DFT results

Al5AuTe8 (P-42m, No. 111); r²SCAN+rVV10; stiffness matrix element C11 56.7 GPa; stiffness matrix element C12 34.8 GPa; stiffness matrix element C13 26.2 GPa; stiffness matrix element C33 51.2 GPa; stiffness matrix element C44 22.8 GPa; stiffness matrix element C66 32.2 GPa